compound; symmetry; functional; result
Pb2SnS2Cl2; C2/m, #12; r²SCAN+rVV10; "mdh* 1.9 m0; effective density of states for holes at T = 300 K 6.8e+19 per cm³; splitting of the top two valence bands 1.08 eV"
InAlSe3; C2/m, #12; r²SCAN+rVV10; "mdh* 4.3 m0; effective density of states for holes at T = 300 K 2.2e+20 per cm³; splitting of the top two valence bands 0.21 eV"
C8H7KO2Se; P21/c; r²SCAN+rVV10; "mdh* 4.2 m0; effective density of states for holes at T = 300 K 2.1e+20 per cm³; splitting of the top two valence bands 0.00 eV"
RbH2SI; Pmma, #51; r²SCAN+rVV10; "mdh* 2.9 m0; effective density of states for holes at T = 300 K 1.2e+20 per cm³; splitting of the top two valence bands 0.00 eV"
Mg3Ga2Cl8; C2/m, #12; r²SCAN+rVV10; "mdh* 2.3 m0; effective density of states for holes at T = 300 K 8.9e+19 per cm³; splitting of the top two valence bands 0.24 eV"
PuO2(OH)2; C2/m, #12; r²SCAN+rVV10; "mdh* 11 m0; effective density of states for holes at T = 300 K 8.7e+20 per cm³; splitting between the top valence band and the next same-spin band 0.03 eV"
Rh2SeSBr2; Cm, #8; r²SCAN+rVV10; "mdh* 2.7 m0; effective density of states for holes at T = 300 K 1.1e+20 per cm³; splitting of the top two valence bands 0.20 eV"
C6H4CuN5; P-1, #2; r²SCAN+rVV10; "mdh* 10 m0; effective density of states for holes at T = 300 K 8.5e+20 per cm³; splitting of the top two valence bands 0.03 eV"
TlAg2MoBr8; P-1, #2; r²SCAN+U+rVV10; "mdh* 3.4 m0; effective density of states for holes at T = 300 K 1.6e+20 per cm³; splitting between the top valence band and the next same-spin band 0.03 eV"
HoBiI6; C2, #5; r²SCAN+rVV10; "mdh* 4.2 m0; effective density of states for holes at T = 300 K 2.1e+20 per cm³; splitting of the top two valence bands 0.02 eV"
Y2Br5; P21/m, #11; r²SCAN+rVV10; "mdh* 8.9 m0; effective density of states for holes at T = 300 K 6.6e+20 per cm³; splitting between the top valence band and the next same-spin band 0.00 eV"
Zn(O2)Cl2; P-1; r²SCAN+rVV10; "mdh* 19 m0; effective density of states for holes at T = 300 K 2e+21 per cm³; splitting between the top valence band and the next same-spin band 0.01 eV"
C7H14ClN10O6Pr; P-1, #2; r²SCAN+rVV10; "mdh* 15 m0; effective density of states for holes at T = 300 K 1.4e+21 per cm³; splitting of the top two valence bands 0.00 eV"
Cu3(SeO3)2I2; C2/m, #12; r²SCAN+rVV10; "mdh* 2.6 m0; effective density of states for holes at T = 300 K 1.1e+20 per cm³; splitting between the top valence band and the next same-spin band 0.02 eV"
Bi3Te4O10Cl5; C2/m, #12; r²SCAN+rVV10; "mdh* 5.1 m0; effective density of states for holes at T = 300 K 2.9e+20 per cm³; splitting of the top two valence bands 0.30 eV"
HgSnCl4; C2/c; r²SCAN+rVV10; "mdh* 6.1 m0; effective density of states for holes at T = 300 K 3.7e+20 per cm³; splitting of the top two valence bands 0.29 eV"
Fr2LiAlP2; Ibam; r²SCAN+rVV10; "mdh* 5.1 m0; effective density of states for holes at T = 300 K 2.9e+20 per cm³; splitting of the top two valence bands 0.32 eV"
KLiPbO2; C2/m, #12; r²SCAN+rVV10; "mdh* 5.0 m0; effective density of states for holes at T = 300 K 2.8e+20 per cm³; splitting of the top two valence bands 0.27 eV"
AuSbS2; P-1; r²SCAN+rVV10; "mdh* 3.9 m0; effective density of states for holes at T = 300 K 1.9e+20 per cm³; splitting of the top two valence bands 0.00 eV"
BaSn2O3; C2/m, #12; r²SCAN+rVV10; "mdh* 1.4 m0; effective density of states for holes at T = 300 K 4e+19 per cm³; splitting of the top two valence bands 2.33 eV"
Ge4Se9; Pca21, #29; r²SCAN+rVV10; "mdh* 2.5 m0; effective density of states for holes at T = 300 K 9.8e+19 per cm³; splitting of the top two valence bands 0.00 eV"
CaN2I2; C2/m, #12; r²SCAN+rVV10; "mdh* 3.2 m0; effective density of states for holes at T = 300 K 1.4e+20 per cm³; splitting of the top two valence bands 0.00 eV"
TiS3; Cmcm, #63; r²SCAN+rVV10; "mdh* 0.88 m0; effective density of states for holes at T = 300 K 2.1e+19 per cm³; splitting of the top two valence bands 0.21 eV"